DFT results

Within HISS, CuAl3P2Te2 [P-4m2] is found to have a conventional cell volume of 188.7 Å³ and a number of atoms in the cell of 8. Within EAM (force field), MoFe2Pt3 [P4/mmm] is found to have a cell volume (Z = 1) of 82.78 Å³. Cd3Hg4Se2Te5 [R3m] was studied in DFT (r2SCAN), where its unit cell volume (hexagonal axes) equals 1410 Å³, its number of formula units Z equals 3 and its volume per atom equals 33.58 Å³. Within PBE+U, Sr3GdRhO6 [R-3c] is found to have a cell volume V (hexagonal axes) of 974.8 Å³ and a number of formula units Z of 6. Within hybrid DFT (HSE06), RhCo6Pt [P-6m2] is found to have a unit cell volume (8 atoms) of 104.2 Å³. Mg2SnTe3 [Immm] was studied in PBE+D3(BJ), where its conventional cell volume equals 339.8 Å³ and its number of atoms in the cell equals 12. Sc3Zr2N4 [R-3m] was studied in DFT (r2SCAN), where its unit cell volume (hexagonal axes, Z = 3) equals 355.9 Å³. Within PET-MAD-S 1.6 (machine-learned potential), Rb2AgBr7 [I4/mmm] is found to have a volume of the unit cell of 717.2 Å³ and a number of atoms in the cell of 20. Within SevenNet-l3i5 (machine-learned potential), Hf5Mo2 [I4/mmm] is found to have a unit cell volume (14 atoms) of 291.0 Å³. Within PET-OMat-S (machine-learned potential), KBaBi [P-62m] is found to have a cell volume (9 atoms) of 396.8 Å³ and a volume per atom of 44.09 Å³. Within DFT (r2SCAN), chalcopyrite silver gallium sulfide [I-42d] is found to have a volume of the conventional unit cell (16 atoms) of 343.8 Å³. Within DFT (PBEsol), Au3AgIn3Sb2 [C222_1] is found to have a cell volume of 844.6 Å³, a number of atoms in the cell of 36 and a volume per atom of 23.46 Å³. Rb2SrBe2H8 [R-3m] was studied in DFT (r2SCAN), where its conventional cell volume (hexagonal axes) equals 529.6 Å³, its number of atoms in the cell equals 39 and its volume per atom equals 13.58 Å³. ordered LaGa0.5Al0.5O3 [C2/m] was studied in DFT (LDA), where its cell volume equals 219.2 Å³, its number of atoms in the cell equals 20 and its volume per atom equals 10.96 Å³. Within MACE-MPA-0 (machine-learned potential), FeCoPd [P3m1] is found to have a unit cell volume of 39.25 Å³ and a number of formula units Z of 1. Within DFT (r2SCAN), Cs3LaI4Br2 [P-4] is found to have a volume of the conventional unit cell of 951.0 Å³ and a number of atoms in the cell of 20. Within DFT (PBEsol), Ni3Sb [Pm-3m] is found to have a conventional cell volume of 49.85 Å³, a number of formula units Z of 1 and a volume per atom of 12.46 Å³. SnGeO3 [Amm2] was studied in DFT (LDA), where its volume of the conventional unit cell equals 130.0 Å³ and its number of formula units Z equals 2. Within r²SCAN+U, NiSi2O5 [P1] is found to have a unit cell volume (24 atoms) of 341.0 Å³. Within DFT (PBE), Li2Mn3SbO8 [C2/m] is found to have a conventional cell volume of 313.5 Å³ and a number of formula units Z of 2. Within DFT (r2SCAN), Ta3Pt4 [I4/mmm] is found to have a volume of the conventional unit cell (14 atoms) of 230.3 Å³. Within DFT (PBEsol), TaW2 [I4/mmm] is found to have a unit cell volume (6 atoms) of 97.48 Å³. Within DFT (r2SCAN), URu3B [Pm-3m] is found to have a cell volume of 72.15 Å³ and a number of formula units Z of 1. CaH4Se2Br2 [C2/m] was studied in hybrid DFT (HSE06), where its conventional cell volume (18 atoms) equals 452.8 Å³. Co6PdPt3Ni4 [P1] was studied in DFT (r2SCAN), where its cell volume V equals 169.9 Å³, its number of atoms in the cell equals 14 and its volume per atom equals 12.13 Å³. KAgC2O5 [P1] was studied in r²SCANh, where its unit cell volume (Z = 1) equals 121.7 Å³ and its volume per atom equals 13.52 Å³. SrCaSn2O6 [P4/mmm] was studied in MACE-MPA-0 (machine-learned potential), where its conventional cell volume equals 136.7 Å³ and its number of formula units Z equals 1. Cu5Co3Ni6 [Cm] was studied in DFT (r2SCAN), where its unit cell volume equals 305.4 Å³, its number of formula units Z equals 2 and its volume per atom equals 10.91 Å³. Ru3RhSn8 [P422] was studied in HSEsol+SOC, where its unit cell volume (Z = 1) equals 225.9 Å³. Sn2PbSi [C2] was studied in MS0, where its unit cell volume equals 510.0 Å³ and its number of formula units Z equals 4. Within DFT (r2SCAN), Rb2C2 [P-62m] is found to have a cell volume V of 328.9 Å³, a number of formula units Z of 3 and a volume per atom of 27.41 Å³. LaCl3 [Fm-3m] was studied in DFT (r2SCAN), where its conventional cell volume (16 atoms) equals 359.0 Å³.